DFT results

| compound | space group | system | functional | remark | computed minimum direct band gap [eV] |
|---|---|---|---|---|---|
| stannite-type copper zinc tin sulphide | - | - | HSE06 hybrid DFT | - | 1.260 |
| triclinic C6H14N4O4Te2 | P-1 | under 0.5 GPa pressure | HSE06+D3(BJ) | - | 2.673 |
| monoclinic CH7N7O4 | Pc | +0.75% biaxial strain parallel to (001) | B3LYP | - | 4.218 |
| CsKNaAs | P-3m1 | - | HSE06 hybrid DFT | - | 0.942 |
| BeO2 | Pa-3 | - | r2SCAN meta-GGA | - | 5.114 |
| monoclinic Hg1 Mg1 Te2 | C2/c | - | SCAN+rVV10 | - | 1.879 |
| cubic Br3 K1 Yb1 | Pm-3m | -0.75% biaxial strain parallel to (111) | GAM | 4f levels left out | 3.898 |
| Hg5ZnS5Te | Cm | on the lattice of Pb5ZnS5Te | HSE06 hybrid DFT | - | 0.724 |